## Sr2Hg3ZnGa4 (P-4m2)
HSE06 results
volume: 23.2 Å³ per atom

## (NH4)4P2O7 (C2/c, No. 15)
r2SCAN+rVV10 results
distance to the next valence band: 0.00 eV

## SrAg2Sb2 (I4/mmm, No. 139)
r2SCAN+rVV10 results
mean interband ε2 from 800 to 2500 nm: 16

## Ba8Bi4Zr3O24 (I4/mmm, No. 139)
r2SCAN results
formation energy: -2.58 eV per atom

## CuCrSe2 (R3m, No. 160)
PET-OMat-S (machine-learned potential) results
lowest optical phonon at the zone centre (negative if imaginary): 75.29 cm⁻¹

## Ba4SnSb (I4_1/amd, No. 141)
r2SCAN results
electrons per atom (filled shells, Ba 5p): 6.0
band centre from the Fermi level (filled shells, Ba 5p): -14.72 eV
electrons per atom (filled shells, Sn 5s): 1.7
band centre from the Fermi level (filled shells, Sn 5s): -6.65 eV
electrons per atom (filled shells, Sn 5p): 4.4
band centre from the Fermi level (filled shells, Sn 5p): -1.24 eV

## La2WO6 (P212121)
r2SCAN results
electron density of states mass: 3.1 m_e
effective density of conduction states at 300 K: 1.4e+20 per cm³
distance to the next conduction band: 0.00 eV
hole mass: 9.2 m_e
hole density of states mass: 6.0 m_e
effective density of valence states at 300 K: 3.7e+20 per cm³

## CaAs2O6 (P-31m)
r2SCAN + SOC results
valence spin splitting: 0.00 meV
valence spin splitting coefficient α: 0.00 eV Å
conduction spin splitting: 0.00 meV
conduction spin splitting coefficient α: 0.00 eV Å

## F-43m AlP(110) on P63/mmc YSF(0001), fit 3
r2SCAN+rVV10 results
work of separation: 0.990 J/m²
shortest distance across: 1.78 Å
interface dipole: -0.454 eV

## skutterudite CoP3
r2SCAN results
mean on site force constant (Co): 336 N/m
mean on site force constant (P): 239 N/m

## MgCrO4 (C2/m)
r2SCAN results
vibrational free energy (50 K): 79 meV/atom
vibrational free energy (100 K): 78 meV/atom
vibrational free energy (200 K): 69 meV/atom
vibrational free energy (298 K): 53 meV/atom
vibrational free energy (600 K): -28 meV/atom
vibrational free energy (1000 K): -188 meV/atom

## KBa4Ti5O14F (P4/mmm, No. 123)
r2SCAN + SOC results
r2SCAN gap with the coupling: 1.50 eV

## Ba3IrO7 (P4/mbm, No. 127)
r2SCAN results
states at the Fermi level: 0.38 per eV per atom

## C4H6N6O6 (P-1, No. 2)
r2SCAN + SOC results
valence spin splitting: 0.00 meV
valence spin splitting coefficient α: 0.00 eV Å
conduction spin splitting: 0.00 meV
conduction spin splitting coefficient α: 0.00 eV Å

## β-Ga2O3 (C2/m), Be on Ga's site next to Si on Ga's site
HSE06 results
transition level above valence band (+1/0): 0.82 eV
transition level below conduction band (+1/0): 3.36 eV

## CaIrZn2 (Cmcm, No. 63)
r2SCAN results
resistivity times mean free path along worst axis: 20.5 ×10⁻¹⁶ Ω m²

## Ta3P6TeO24 (R3, No. 146)
r2SCAN results
elastic constant (C11): 101 GPa
elastic constant (C12): 39.0 GPa
elastic constant (C13): 36.8 GPa
elastic constant (C33): 58.8 GPa
elastic constant (C44): 35.2 GPa
elastic constant (C14): -12.2 GPa

## Ba2CuO2Br (R-3m, No. 166), electron carriers
HSE06 + SOC results
Seebeck coefficient at 300 K (doping 1e+18 per cm³): -596 μV/K
Seebeck coefficient at 300 K (doping 1e+19 per cm³): -399 μV/K
Seebeck coefficient at 300 K (doping 1e+20 per cm³): -210 μV/K
Seebeck coefficient at 300 K (doping 1e+21 per cm³): -69 μV/K

## LaPt2GaAl (I-4m2, No. 119)
r2SCAN results
resistivity times mean free path along worst axis: 22.4 ×10⁻¹⁶ Ω m²

## Pd6ZnAs2 (C2/m, No. 12)
r2SCAN results
resistivity times mean free path along worst axis: 16.9 ×10⁻¹⁶ Ω m²

## Ni2In3 (P-3m1)
r2SCAN results
density of states within about 0.2 eV of the Fermi level: 0.306 states/eV per atom

## Pb4MgTi2WO12 (I4/mmm, No. 139)
r2SCAN results
mean Bader basin volume (Pb): 18.9 Å³
mean Bader basin volume (Mg): 4.4 Å³
mean Bader basin volume (Ti): 6.8 Å³
mean Bader basin volume (W): 8.3 Å³
mean Bader basin volume (O): 12.3 Å³

## Ba5SnTe6 (C2/m, No. 12)
r2SCAN and r2SCAN+rVV10 results
highest polar longitudinal frequency: 143 cm-1

## Fr2BeH4 (Pnma, No. 62)
r2SCAN shifted to the HSE06 gap results
onset of direct absorption at 1 per μm: 5.12 eV
computed onset above band gap: 0.06 eV
onset of direct absorption at 10 per μm: 5.36 eV
direct absorption at 589 nm: 0.00 per μm
efficiency of an ideal solar cell 0.5 μm thick by direct absorption: 0.0 %

## Na2MgZn2Se4 (C2/m, No. 12)
r2SCAN results
mean electron effective mass: 0.21 electron masses

## La3Ru2Ge4 (C2/m)
r2SCAN results
electrons per atom (filled shells, Ge 4s): 1.4
band centre from the Fermi level (filled shells, Ge 4s): -8.56 eV
electrons per atom (filled shells, Ge 4p): 2.7
band centre from the Fermi level (filled shells, Ge 4p): -2.63 eV

## CsSbS2 (P2_1/c, No. 14), electron carriers
HSE06 + SOC results
Seebeck coefficient at 300 K (doping 1e+18 per cm³): -539 μV/K
Seebeck coefficient at 300 K (doping 1e+19 per cm³): -342 μV/K
Seebeck coefficient at 300 K (doping 1e+20 per cm³): -152 μV/K
Seebeck coefficient at 300 K (doping 1e+21 per cm³): -14 μV/K

## zincite (ZnO)
r2SCAN results
lattice thermal conductivity in its best direction at 300 K by the Boltzmann equation in r2SCAN: 53.28 W/(m K)

## Ti2GaC MAX phase
r2SCAN results
mean Bader basin volume (Ti): 9.7 Å³
mean Bader basin volume (Ga): 22.1 Å³
mean Bader basin volume (C): 13.1 Å³

## Pt4Cu3AgSb8 (P-3m1, No. 164)
PBEsol results
density of states within about 0.4 eV of the Fermi level: 0.383 states/eV per atom

## Gd2Co2Hg (Cmmm, No. 65)
r2SCAN results
site moments (Gd): 7.26 μB
site moments (Co): -1.56 μB
site moments (Hg): 0.03 μB

## ordered LaSe0.75S0.25 (Cmmm, No. 65)
r2SCAN+rVV10 results
states at the Fermi level per eV per atom of its element (La 5d): 0.77
states at the Fermi level per eV per atom of its element (La 4f): 0.19
states at the Fermi level per eV per atom of its element (Se 4p): 0.061
states at the Fermi level per eV per atom of its element (S 3p): 0.051